{"formula": "ordered GeSe0.25S0.75", "sg": "P-1, triclinic", "xc": "r2SCAN+D4", "modulus of elasticity in shear [GPa]": 21, "modulus of elasticity [GPa]": 51}
{"formula": "La6TeSe3S2", "sg": "C2/m, monoclinic", "xc": "r2SCAN+rVV10", "real part ε1 of the complex permittivity for 633 nm light": -1.5, "imaginary dielectric function ε2(633 nm)": 2.4}
{"formula": "melt-quenched amorphous TeO2", "case": "arsenic substituting for tellurium, site-averaged", "xc": "DFT-HSE06", "remark": "this method missed its lab check; a learned potential made the glass; only 1 of 6 sites gave a value", "vertical trap level above the valence band edge for q = -1 → 0 [eV]": 0.00, "-1 → 0 charge transition level below the conduction band bottom, atoms fixed in the relaxed structure of charge state -1 [eV]": 3.87}
{"formula": "Ca2Pd2Bi", "sg": "Immm", "xc": "DFT-r2SCAN", "average volume per atom [Å³ per atom]": 23.5}
{"formula": "TaCuO3F", "sg": "P-1, triclinic", "xc": "DFT-r2SCAN", "mean onsite force constant of the copper atoms [N/m]": 222, "mean onsite force constant of the tantalum atoms [N/m]": 632, "mean onsite force constant of the oxygen atoms [N/m]": 269, "mean onsite force constant of the fluorine atoms [N/m]": 116}
{"formula": "HgAs2O6", "sg": "P-31m, trigonal", "case": "300 K", "xc": "DFT-r2SCAN", "median heat-carrier MFP [nm]": 12, "median group velocity vg of the heat carriers [km s⁻¹]": 2.8, "median τph (heat carriers) [ps]": 3.9}
{"formula": "UN", "sg": "R-3m, rhombohedral", "xc": "DFT-r2SCAN", "6d-projected electron count per U site in the occupied bands": 2.0, "centroid of the occupied U 6d PDOS (EF = 0) [eV]": -3.00, "5f-projected electron count per U site in the occupied bands": 2.7, "centroid of the occupied U 5f PDOS (EF = 0) [eV]": -0.98, "2p-projected electron count per N site in the occupied bands": 3.7, "centroid of the occupied N 2p PDOS (EF = 0) [eV]": -3.89}
{"formula": "AuRh3Y2", "sg": "R-3m, rhombohedral", "xc": "DFT-r2SCAN", "imaginary part of the interband dielectric function at 0.5 eV": 64, "imaginary part of the interband dielectric function at 0.75 eV": 58, "imaginary part of the interband dielectric function at 1 eV": 46, "imaginary part of the interband dielectric function at 1.25 eV": 38, "imaginary part of the interband dielectric function at 1.5 eV": 30, "imaginary part of the interband dielectric function at 2 eV": 27}
{"formula": "In2Ni", "sg": "Fm-3m, cubic", "xc": "vdW-DF-cx", "average volume per atom [Å³ per atom]": 19.5}
{"formula": "ordered Sn0.8Ge0.2Te", "sg": "I4/mmm, tetragonal", "case": "under uniaxial strain of +3% in the [001] direction", "xc": "DFT-PBEsol", "calculated electronic band gap [eV]": 0.00}
{"formula": "La3CoNi", "sg": "C2/m", "xc": "DFT-r2SCAN", "zz component of the Co electric-field-gradient tensor in its principal axis system [×10²¹ V/m²]": -5.29, "Co-site field-gradient asymmetry parameter": 0.59, "magnitude of e²qQ/h at the Co site [MHz]": 53.7, "highest NQR transition frequency for Co [MHz]": 11.1, "zz component of the Ni electric-field-gradient tensor in its principal axis system [×10²¹ V/m²]": 4.53, "Ni-site field-gradient asymmetry parameter": 0.80}
{"formula": "Rh3Sb", "sg": "I4/mmm", "xc": "DFT-r2SCAN", "density of states at the Fermi level with spin-orbit coupling [per eV per atom]": 0.60}
{"formula": "CeSmN2", "sg": "R-3m", "xc": "DFT-PBEsol", "modulus of elasticity in shear [GPa]": 93, "modulus of elasticity [GPa]": 235}
{"formula": "Pm-3m HoMg(110) on Fd-3m PrPt2(110)", "xc": "r2SCAN+rVV10", "interface separation energy [J/m²]": 3.23, "shortest film–substrate distance [Å]": 2.58, "work function difference (HoMg minus PrPt2) [eV]": 0.09}
{"formula": "CuKTe", "case": "(11-20)-oriented film, roughly 11 angstroms thick, using the ordered phase's crystallographic axes", "xc": "TASK", "conduction band minimum below the vacuum level [eV]": 1.23}
{"formula": "SnS/CdPSe3 van der Waals heterostructure", "xc": "r2SCAN+rVV10", "interface binding energy [meV/Å²]": 15.30, "interlayer distance d [Å]": 3.445, "interfacial dipole shift [eV]": 0.018}
{"formula": "D022 Ni3V (112)", "case": "Ni3V termination above Ni3V", "xc": "DFT-r2SCAN", "mean of the two principal surface stresses (tension positive) [N/m]": 2.7}
{"formula": "Ta2Ca3O8", "sg": "I41/a, tetragonal", "case": "300 K", "xc": "DFT-r2SCAN", "third-order force as a percentage of the second-order force for classical thermal displacements": 15, "4ph percentage of the scattering rate of heat-carrying modes": 6, "percentage of κ_lat carried by phonon coherences": 36}
{"formula": "La6As3SeS2", "sg": "C2/m, monoclinic", "xc": "r2SCAN+rVV10", "color coordinate L*": 56, "a*": -10, "b*": -6, "chroma C*": 11}
{"formula": "YCo3C", "sg": "Pm-3m", "xc": "DFT-r2SCAN", "log-log slope of magnetic moment versus volume": 1.62, "bulk modulus B [GPa]": 156}
{"formula": "VAs", "sg": "Cmcm, orthorhombic", "xc": "r2SCAN + spin-orbit coupling", "orbital moment per V atom (M ∥ c) [Bohr magnetons]": -0.024}
{"formula": "UPu6O12", "sg": "R-3", "xc": "r2SCAN+U", "nearest-neighbour U–O distance [Å]": 2.17, "nearest-neighbour Pu–O distance [Å]": 2.29}
{"formula": "CaRuAsF", "sg": "P4/nmm", "xc": "DFT-r2SCAN", "ħω_ph at 50% of cumulative ρ(77 K) [meV]": 11}
{"formula": "Sr2CaPt", "sg": "Cmcm", "xc": "r2SCAN+rVV10", "density of states at the Fermi level with spin-orbit coupling [per eV per atom]": 0.39}